DFT results

Compound  Space group  System  Functional  Remark  Result
Hf2N2S  Immm  Dy on Hf's site, in the growth that favours it most  r2SCAN with HSE06 band edges  -  formation energy at the VBM for charge state 0 2.32 eV; formation energy at the VBM for charge state -1 2.34 eV
AgCuAl₂Te₄  I4̄2m, tetragonal  Ag_Cu, under the most favorable growth conditions for the defect  r2SCAN+rVV10 with HSE06 band edges  -  formation energy at the VBM for charge state 0 0.17 eV
AgGaSiS₄  I4̄, tetragonal  Al_Si, under the most favorable growth conditions for the defect  r2SCAN with HSE06 band edges  further charges may be stable  formation energy at the VBM for charge state +1 1.42 eV; formation energy at the VBM for charge state 0 1.01 eV; formation energy at the VBM for charge state -1 1.67 eV
α-As₂Te₃  -  Te_As, Wyckoff 4i, x = 0.12, y = 0, z = 0.44, growth conditions giving the defect its lowest formation energy  r2SCAN+rVV10 with HSE06 band edges  further charges may be stable  formation energy at the VBM for charge state -1 1.49 eV
h-BN  -  Be_B, under the most favorable growth conditions for the defect  r2SCAN+rVV10 with HSE06 band edges  further charges may be stable  formation energy at the VBM for charge state 0 3.00 eV; formation energy at the VBM for charge state -1 4.25 eV
Ca₂Ge₇O₁₆  P4̄b2, tetragonal  V_Ca, under the most favorable growth conditions for the defect  r2SCAN with HSE06 band edges  further charges may be stable  formation energy at the VBM for charge state +4 3.70 eV; formation energy at the VBM for charge state +3 3.44 eV; formation energy at the VBM for charge state +2 3.81 eV; formation energy at the VBM for charge state +1 4.58 eV; formation energy at the VBM for charge state 0 5.51 eV; formation energy at the VBM for charge state -1 6.45 eV
Sn(SO₃)₂  P2₁/c, monoclinic  Sb_Sn, under the most favorable growth conditions for the defect  r2SCAN with HSE06 band edges  -  formation energy at the VBM for charge state 0 1.48 eV; formation energy at the VBM for charge state -1 3.70 eV
MgSiO3  Pbca  O vacancy, site 8c at 0.17 0.2 0.72, in the growth that favours it most  r2SCAN with HSE06 band edges  further charges may be stable  formation energy at the VBM for charge state +2 -5.19 eV; formation energy at the VBM for charge state 0 1.42 eV